With r2SCAN+rVV10, we obtain for Al₆Ge₅ [#167] a volume of 20.0 Å³ per atom.
With r2SCAN, we obtain for B₂Mo₂Ru [#58] a ρλ figure of merit along the worst transport axis of 20.9 ×10⁻¹⁶ Ω m².
Calculations on Pt₂Te [#194] with r2SCAN yield a crystallographic density Dx of 14.65 g cm⁻³, a decomposition energy (negative if stable) of 65 meV atom⁻¹, a cohesive energy of 4.73 eV atom⁻¹ and a DOS at the Fermi level of 0.50 per eV per atom.
With HSE06, we obtain for the (10-2) surface of RbBa2(N3)5 [P2/c] (ending in N over RbN, from the bulk band edges) a surface electron affinity (EA) of 1.23 eV.
With r2SCAN, we obtain for RhPd15Bi4 [P4/mmm] an absolute value of the spin moment μS at the Rh site (SOC included) of 1.13 μ_B.
With r2SCAN+rVV10 shifted to the HSE06 gap, we obtain for ClHgSe [#2] a n(0) of 2.52, an ε_inf of 6.34, an index of refraction at 589 nm of 2.70, an optical birefringence (λ → ∞) of 0.504, a Δn(589 nm) of 0.584 and a direct absorption edge (α = 1 μm⁻¹) of 1.60 eV.
Calculations on NbO₆ScSr₂ [#148] with SevenNet-0+D3(BJ) (machine-learned potential) (remark: without LO-TO splitting) yield a highest Γ-point phonon frequency of 793 cm-1.
With r2SCAN, we obtain for MnSiY [#129] a relative change in cell parameter a (%) for a relative volume change of 1% of 0.34 and a percentage lattice strain Δc/c at 1% volume dilatation of 0.31.